Computed values

DFT (LDA) run on delafossite CuLaO2 (R-3m) finished: elastic stiffness c33 = 217.6 GPa, elastic stiffness c44 = 9.84 GPa, Poisson's ratio from the Hill-averaged bulk and shear moduli = 0.396
DFT (PBEsol) run on In2SnNi3 (P-6m2) finished: elastic stiffness c33 = 237.8 GPa, elastic stiffness c44 = 58.23 GPa, isotropically averaged Drude plasma energy = 4.813 eV, Drude ħω_p (ab-plane component) = 3.066 eV, free-carrier plasma energy in the c direction = 7.120 eV, (ρλ)_avg over directions = 12.80 10⁻¹⁶ Ω m²